Simulation summary

Crystal & Space group & Functional & Result \\
\hline
chalcopyrite-type NaPN$_2$ & - & r2SCAN+rVV10 & cell volume V 170.4 Å³; number of formula units Z 4 \\
Mo$_2$W$_2$Se$_3$S$_5$ & Cm & PET-OMAD-S+D3(BJ) (machine-learned potential) & cell volume V 416.0 Å³; number of formula units Z 2 \\
Ac$_4$Cu$_4$O$_4$SeS$_3$ & I4mm & MACE-MPA-0 (machine-learned potential) & cell volume V 610.3 Å³; number of formula units Z 2 \\
Y4Au3Cd & P4/mmm & PET-MAD-S 1.6 (machine-learned potential) & cell volume V 191.1 Å³; number of atoms in the cell 8; volume per atom 23.89 Å³ \\
Sc2Rh4Zn2B & I4/mmm & r2SCAN meta-GGA & cell volume V (Z = 2) 255.1 Å³ \\
TiCo4Ni & F-43m & rev-vdW-DF2 & cell volume V (Z = 4) 278.0 Å³; volume per atom 11.58 Å³ \\
AuCoNi$_2$Sn$_4$ & P2/m & DFT (PBE) & cell volume V (Z = 1) 153.4 Å³ \\
cubic PbTiO$_3$ & Pm$\bar{3}$m & DFT (PBEsol) & cell volume V 59.99 Å³; number of atoms in the cell 5; volume per atom 12.00 Å³ \\
Ca2SiO4 & C2/c & r2SCAN meta-GGA & cell volume V (28 atoms) 377.6 Å³ \\
ordered Ge$_{1.5}$Si$_{1.5}$N$_4$ & C2 & PET-OMat-S+D3(BJ) (machine-learned potential) & cell volume V 293.4 Å³; number of atoms in the cell 28; volume per atom 10.48 Å³ \\
BaCu$_4$Se$_3$ & Cmcm & r2SCAN meta-GGA & cell volume V (Z = 4) 640.8 Å³; volume per atom 20.02 Å³ \\
CsUAgS$_3$ & Cmcm & PET-OMat-S (machine-learned potential) & cell volume V 681.1 Å³; number of formula units Z 4 \\
CaBSnN & P4/nmm & PET-OMAD-S (machine-learned potential) & cell volume V (Z = 2) 136.1 Å³ \\
Ru$_5$CuAl$_6$ & Cmmm & DFT (PBEsol) & cell volume V (Z = 2) 316.3 Å³ \\
NaBiS$_2$ & P4$_1$2$_1$2 & r2SCAN+rVV10 & cell volume V (Z = 4) 374.2 Å³ \\
BaSr$_7$Ti$_4$Tc$_4$O$_{24}$ & P4/mmm & r2SCAN meta-GGA & cell volume V 490.4 Å³; number of formula units Z 1; volume per atom 12.26 Å³ \\